formula	space group	case	theory	remark	result	measured
PdCs2Sb2	No. 15	substitutional Ir on the Pd site, substituted fraction x = 1/6	HSEsol	-	theoretical widest DOS gap near the Fermi level E_F 1.011 eV; theoretical E_gap (HOMO-LUMO) 1.011 eV; net spin magnetization integrated over the cell 1 Bohr magnetons; maximum atom-resolved spin moment 0.684 Bohr magnetons	-
TaLaO4	No. 36	substitutional Hf on the La site, substituted fraction x = 1/4	DFT-HSE06	-	theoretical widest DOS gap near the Fermi level E_F 4.715 eV; theoretical E_gap (HOMO-LUMO) 0.000 eV	-
Rb2ThPbS4	P2/m	-	MN12-SX	-	theoretical widest DOS gap near the Fermi level E_F 2.490 eV; theoretical E_gap (HOMO-LUMO) 2.490 eV	-
chalcopyrite ZnSiP2	I-42d	-	DFT-HSE06	-	theoretical widest DOS gap near the Fermi level E_F 2.008 eV; theoretical E_gap (HOMO-LUMO) 2.008 eV	band gap = 2.13 eV (77 K, pseudodirect, possibly indirect or defect-related; E perpendicular to c, absorption)
HgTlAsS3	No. 64	substitutional Ag on the Hg site, substituted fraction x = 1/4	DFT-HSE06	-	theoretical widest DOS gap near the Fermi level E_F 1.652 eV; theoretical E_gap (HOMO-LUMO) 0.000 eV	-
TlKCl2	No. 166	neutral Cl self-interstitial, calculated in a cell of 28 atoms	DFT-HSE06	-	theoretical widest DOS gap near the Fermi level E_F 4.254 eV; theoretical E_gap (HOMO-LUMO) 0.000 eV; net spin magnetization integrated over the cell 1 Bohr magnetons; maximum atom-resolved spin moment 0.162 Bohr magnetons	-
ordered Sr0.75Ca0.25S	No. 65	substitutional N on the S site (next to 1 Ca and 5 Sr), substituted fraction x = 1/16	DFT-HSE06	-	theoretical widest DOS gap near the Fermi level E_F 2.198 eV; theoretical E_gap (HOMO-LUMO) 2.198 eV; net spin magnetization integrated over the cell 1 Bohr magnetons	-
Sr8BaAs6	No. 148	-	DFT-HSE06	-	theoretical widest DOS gap near the Fermi level E_F 1.079 eV; theoretical E_gap (HOMO-LUMO) 1.079 eV	-
zinc-blende ZnSe	No. 216	substitutional Mn on the Zn site, substituted fraction x = 1/16	evGW@r2SCAN	-	theoretical widest DOS gap near the Fermi level E_F 2.500 eV; theoretical E_gap (HOMO-LUMO) 2.500 eV	undoped ZnSe (F-43m): band gap = 2.6 eV (0 K)
Ca3MnNiO6	R-3c	neutral Mn-on-Ni antisite, 44-atom cell	DFT-HSE06	not the ground state	theoretical widest DOS gap near the Fermi level E_F 3.010 eV; theoretical E_gap (HOMO-LUMO) 3.010 eV; net spin magnetization integrated over the cell 23 Bohr magnetons; maximum atom-resolved spin moment 4.361 Bohr magnetons	-
triclinic W2La2O9	-	-	DFT-HSE06	-	theoretical widest DOS gap near the Fermi level E_F 4.505 eV; theoretical E_gap (HOMO-LUMO) 4.505 eV	-
SnCd3Pb4Se8	No. 6	-	HSE12s	-	theoretical widest DOS gap near the Fermi level E_F 0.745 eV; theoretical E_gap (HOMO-LUMO) 0.745 eV	-